Simulation summary

Within vdW-DF-cx, NbRuIr (P63/mmc) is found to have a unit cell volume (6 atoms) of 91.40 Å³ and a volume per atom of 15.23 Å³.

Li<sub>3</sub>Ag<sub>14</sub>IBr<sub>18</sub> (#8) was studied in r2SCAN+D4, where its unit cell volume (Z = 2) equals 2049 Å³.

CaMgW<sub>2</sub>O<sub>8</sub> (#82) was studied in MACE-MPA-0 (machine-learned potential), where its unit cell volume (Z = 2) equals 301.7 Å³ and its volume per atom equals 12.57 Å³.

Cs<sub>2</sub>SiH<sub>6</sub> (#225) was studied in PET-MAD-S 1.6 (machine-learned potential), where its unit cell volume equals 621.8 Å³ and its number of formula units Z equals 4.